crystal, space group, method, remark, result
NbW2MoSe8, #25, PBE+D3(BJ), -, unit cell volume 240.2 Å³; number of formula units Z 1
Cs3FeS4, #139, DFT-PBEsol, not the ground state, unit cell volume 544.7 Å³; number of formula units Z 2; volume per atom 34.05 Å³
MgIrSn, Pnma, DFT-r2SCAN, -, unit-cell volume 247.9 Å³; number of atoms in the cell 12
ScInS2Se, P2/m, MACE-MPA-0 (machine-learned potential), -, unit cell volume (5 atoms) 117.0 Å³; volume per atom 23.40 Å³
GePbCSn, #156, DFT-r2SCAN, -, unit-cell volume (Z = 1) 91.42 Å³
WSSe, P3m1, PBE+D3(BJ), -, cell volume V (Z = 4) 223.0 Å³; volume per atom 18.58 Å³
TaNbP2, #44, PET-OMAD-S (machine-learned potential), -, volume of the conventional unit cell 124.1 Å³; number of formula units Z 2; volume per atom 15.51 Å³
Ba2Mg4Mn2Rh3Pd4, #166, r2SCAN+rVV10, -, unit cell volume (hexagonal axes) 918.9 Å³; number of formula units Z 3
MoClI3, #186, HSE06+D3, -, unit cell volume (10 atoms) 452.3 Å³
ZrF2, R3m, DFT (LDA), -, "unit cell volume (hexagonal axes, 9 atoms) 115.4 Å³; volume per atom 12.83 Å³"
CuPt-type InGaP2, -, GFN1-xTB (tight binding), -, conventional cell volume (hexagonal axes) 289.4 Å³; number of formula units Z 3
Mg3In2SiO8, #8, SevenNet-0 (machine-learned potential), -, cell volume V 329.6 Å³; number of formula units Z 2
Hg2Mo2NiIr3, #107, PET-OMat-S (machine-learned potential), -, cell volume V 254.6 Å³; number of formula units Z 2; volume per atom 15.91 Å³
HgMgSeTe, #31, PET-OMat-S (machine-learned potential), -, conventional cell volume 253.8 Å³; number of formula units Z 2; volume per atom 31.73 Å³
HfIr2Si2, #139, DFT-HSE06, -, conventional cell volume (10 atoms) 152.2 Å³
LaZn2GaAl, Imm2, DFT-r2SCAN, -, cell volume 196.1 Å³; number of atoms in the cell 10; volume per atom 19.61 Å³
ZrS2, #225, vdW-DF-cx, -, unit cell volume 241.0 Å³; number of atoms in the cell 12
corundum-type Ga2O3, -, GFN1-xTB (tight binding), -, unit cell volume (hexagonal axes) 312.7 Å³; number of formula units Z 6
L12 FeNi3, Pm-3m, DFT-r2SCAN, -, cell volume V (Z = 1) 43.60 Å³
Cs3VO4, #62, DFT-HSE06, -, unit-cell volume 764.5 Å³; number of formula units Z 4
TiMoN2, #164, PET-OMat-S (machine-learned potential), -, unit cell volume (Z = 1) 39.67 Å³
Mg3ScN3, #148, DFT-r2SCAN, -, unit cell volume (hexagonal axes) 511.6 Å³; number of formula units Z 6
ZrTe2, #36, r2SCAN+rVV10, -, cell volume 379.0 Å³; number of atoms in the cell 12; volume per atom 31.58 Å³
zinc blende ZnS, #216, DFT-PBEsol, -, unit-cell volume (8 atoms) 153.9 Å³